First-principles data

With r²SCAN+rVV10, we obtain for BAs in Fmm2 a volume of the conventional unit cell (8 atoms) of 151.6 Å³. Calculations on Lu$_4$S in R-3m with r²SCAN+SOC yield a volume of the conventional unit cell (hexagonal axes, Z = 3) of 390.7 Å³. Calculations on Mg3Sc2Co2 in C2/m with GGA-PBEsol yield a unit-cell volume of 253.1 Å³, a number of formula units Z of 2 and a volume per atom of 18.08 Å³. With PET-OMAD-S (machine-learned potential), we obtain for Pt$_3$PdSi$_4$ in Pm a volume of the conventional unit cell (8 atoms) of 118.3 Å³. Calculations on ScZr$_3$ in Imm2 with r²SCAN yield a unit cell volume of 189.0 Å³ and a number of atoms in the cell of 8. With PBE0, we obtain for Li$_{31}$MnO$_8$SeCl$_{15}$ in P4mm a unit-cell volume (56 atoms) of 754.3 Å³ and a volume per atom of 13.47 Å³. Calculations on Ba3(AsO4)2 in R-3m with HSE yield a volume of the conventional unit cell (hexagonal axes, Z = 3) of 619.7 Å³. With PET-MAD-S 1.6 (machine-learned potential), we obtain for Mg$_2$Hg$_2$SSe$_3$ in R3m a unit cell volume (hexagonal axes) of 649.9 Å³, a number of atoms in the cell of 24 and a volume per atom of 27.08 Å³. Calculations on Sr$_7$Hg$_3$S$_{10}$ in Pm with r²SCAN yield a unit-cell volume (Z = 1) of 540.6 Å³. With MACE-MPA-0 (machine-learned potential), we obtain for LaPtGaO6 in P312 a volume of the conventional unit cell of 122.8 Å³, a number of formula units Z of 1 and a volume per atom of 13.64 Å³. Calculations on W2AuAl in I4/mmm with LAK yield a unit cell volume (8 atoms) of 129.9 Å³. Calculations on CoPd$_7$ in Fm-3m with HSE yield a unit cell volume (32 atoms) of 472.8 Å³. Calculations on MnSn$_2$ in I4/mcm with GGA-PBE yield a conventional cell volume (Z = 4) of 236.6 Å³ and a volume per atom of 19.72 Å³. Calculations on Zr6GaN in R-3 with r²SCAN yield a cell volume (hexagonal axes, Z = 3) of 476.1 Å³ and a volume per atom of 19.84 Å³. With rev-vdW-DF2, we obtain for MoSnS2Te2 in P-3m1 a unit cell volume of 139.3 Å³ and a number of formula units Z of 1. With PET-MAD-S 1.6 (machine-learned potential), we obtain for CsKCd2Sb2 in P-3m1 a volume of the unit cell of 225.4 Å³, a number of formula units Z of 1 and a volume per atom of 37.57 Å³. With r²SCAN, we obtain for UPu$_2$S$_5$ in Pnma a unit-cell volume of 705.6 Å³, a number of formula units Z of 4 and a volume per atom of 22.05 Å³. With GGA-PBEsol, we obtain for Ga$_2$AlSb$_3$ in F222 a volume of the conventional unit cell of 548.5 Å³, a number of atoms in the cell of 24 and a volume per atom of 22.85 Å³. With SevenNet-l3i5 (machine-learned potential), we obtain for Ba$_2$CaZr$_3$O$_9$ in Amm2 a volume of the conventional unit cell of 455.0 Å³, a number of formula units Z of 2 and a volume per atom of 15.17 Å³. With r²SCAN, we obtain for PdAu2In in P4/mmm a conventional cell volume of 69.98 Å³ and a number of formula units Z of 1. With optB88-vdW, we obtain for Mo$_4$GeC$_2$Sb in P-6m2 a unit cell volume of 114.3 Å³ and a number of atoms in the cell of 8. With r²SCAN+U, we obtain for Li$_4$Fe$_3$O$_7$ in C2/m a conventional cell volume of 239.7 Å³ and a number of formula units Z of 2. Calculations on Po in Pm-3m with MS-B86bl yield a unit cell volume of 36.21 Å³ and a number of atoms in the cell of 1. With r²SCAN+rVV10, we obtain for AcIClF in R3m a unit cell volume (hexagonal axes, Z = 3) of 351.7 Å³ and a volume per atom of 29.31 Å³.